First-principles data

PBEsol gives a neutral Zn-on-Mg antisite defect (next to 7 Mg, 1 Y and 6 Zn) in Mg7YZn5 in Cm, #8 (26 atoms per supercell) a density of states N(E) averaged over approximately E_F ± 0.4 eV of 0.334 states/eV per atom.
HSE06, as a correction to r²SCAN+rVV10 gives a (01-1)-oriented Cu2ZnSnTeSe3 surface in P1, #1 a surface IP (HSE06) of 5.25 eV and a HSE06 electron affinity of the most stable surface of 4.30 eV.
HSE06 gives Sc3Zr2Co2 in C2/m, #12 (remark: doubtful: it includes the strain energy of another functional's geometry) a formation energy from the elements of -0.08 eV atom⁻¹.
r2SCAN gives TaFe2Ni in P4/mmm, #123 a ρλ product along the least favorable axis of 14.0 ×10⁻¹⁶ Ω m² and a spin polarization of the current of -53 %.
r²SCAN with HSE06 band edges predicts that a Zr dopant on a Bi site in low-temperature monoclinic BiPO4 (in the growth environment that most promotes this defect) (remark: further charges may be stable) has a midgap formation energy of 0.38 eV.
HSE06 predicts that a substitutionally disordered alloy of Sr0.65Ca0.35WO4 in I4_1/a, #88 has a calculated band gap with SOC of 5.88 eV and a calculated bandgap bowing coefficient b of 0.09 eV.
r2SCAN predicts that SrCaPtGa in Amm2, #38 has a ħω_p of 4.08 eV, an rms electron group velocity at E_F of 5.49 ×10⁵ m/s, a λ × ρ_0 of 17.7 ×10⁻¹⁶ Ω m², a plasma frequency along the direction where it is lowest of 2.44 eV, a maximum plasma frequency of 5.36 eV and a product of resistivity and electron mean free path along the most favourable axis of 10.9 ×10⁻¹⁶ Ω m².
PBEsol predicts that Pd5Mn2Sb in I4/mmm, #139 (remark: not the ground state) has a V/N of 15.1 A^3/atom.
r2SCAN predicts that La2TiPt3Si4 in P-4m2 has an electronic density of states N(E_F) with SO coupling of 0.41 per eV per atom and a cohesive energy with SOC of 5.76 eV atom⁻¹.
r²SCAN+rVV10 gives KSnBi in P6_3mc, #186 an average Bader charge of K of 0.75 e, an average Bader charge of Sn of -0.13 e and an average Bader charge of Bi of -0.62 e.
r²SCAN with HSE06 band edges predicts that a missing O atom in CaAlO(BO3) in Ccc2, #37 (8d: 0.15, 0.37, 0.73) (remark: further charges may be stable; From another starting structure this defect rearranged the whole cell, so a lower form exists, its energies are upper limits, and its levels may be wrong) has a ZPL (h⁺ capture at q = 0) of 3.36 eV, a Franck–Condon shift for hole capture at charge 0 of 2.03 eV, a mean phonon energy ħω for hole capture at q = 0 of 75 meV, a crossing-point barrier for nonradiative multiphonon hole capture by the center in charge state 0 of 0.22 eV, an emission peak energy for radiative hole capture in charge state 0 of 1.33 eV and an emission FWHM at 300 K for hole capture in charge state 0 of 0.97 eV.
r²SCAN+DMFT at 600 K with a fixed double counting, paramagnetic predicts that MgTi3N in Pm-3m, #221 has a PM-state E_gap (DMFT) of 0.0 eV, a mass enhancement m*/m from DFT+DMFT of 1.20, a largest unscreened (instantaneous) local moment along one axis within DMFT of 1.62 Bohr magnetons and a largest persistent on-site moment along one axis in the paramagnetic DMFT solution of 0.13 Bohr magnetons.
HISS predicts that Sr4BiMoH4 in Cmmm has a calculated E_g of 0.00 eV.
r2SCAN gives Ta6Co16Ge7 in Fm-3m, #225 a V/N of 12.5 A^3/atom.
r²SCAN with spin–orbit coupling gives Sc2Pt3Si2 in Pbam, #55 (remark: The undoped crystal's own electrons and holes change the coefficient by 10 μV/K or more up to 10²¹ per cm³ at 300 K, up to 10²¹ at 600 K and up to 10²¹ at 900 K, and the second set's often at heavier doping and lower temperature too. Those values hang on the overlap, and on giving electrons and holes the same relaxation time. HSE06 gives these bands no gap) an intrinsic Seebeck coefficient at 300 K of 10 μV/K, an intrinsic Seebeck coefficient at 600 K of 12 μV/K and an intrinsic Seebeck coefficient at 900 K of 10 μV/K.
HSE03 predicts that ZnRe2O8 in P-3m1, #164 has a calculated E_g (direct) of 5.095 eV.
r²SCAN+U+rVV10 gives KAgMoCl6 in P-31c, #163 a normalized first moment of the occupied Cl 3p projected density of states about the VBM of -2.71 eV.
MACE-MPA-0 (machine-learned potential) gives B11 TiAg in P4/nmm, #129 a lowest q = 0 optical phonon frequency ν_opt (minus sign if imaginary) of 85.10 cm⁻¹.
r²SCAN with spin–orbit coupling gives HfNb3O6 in R-3, #148 (remark: The undoped crystal's own electrons and holes change the coefficient by 10 μV/K or more up to 10¹⁸ per cm³ at 900 K, and the second set's often at heavier doping and lower temperature too. Those values hang on the gap, and on giving electrons and holes the same relaxation time. r2SCAN usually makes a gap too narrow. HSE06 gives these bands a gap of 2.00 eV) an electrical conductivity per relaxation time σ/τ of the undoped material at 900 K of 0.0037 ×10¹⁸ per Ω m s.
PBEsol gives Sc6In2GaS3 in C2/m, #12 a V/N of 19.7 A^3/atom.
r²SCAN+rVV10 predicts that CaGa2Cl8 in C2/m, #12 has an electron eff. mass (6° off the (100) normal) of 0.47 m₀, an effective mass of electrons at an angle of 6° to the crystallographic c axis of 0.72 m₀ and an effective mass of electrons along the crystallographic b axis of 0.75 m₀.
r2SCAN predicts that CrCo2Ni6 in Fmmm has a formation energy from the elements of 0.04 eV atom⁻¹.
r²SCAN+rVV10 predicts that Pd5SnSe2 in I4/mmm, #139 has an a* − b* of 1.6.
r2SCAN predicts that Cs2NbVS5 in Cm, #8 has a V/N of 30.8 A^3/atom.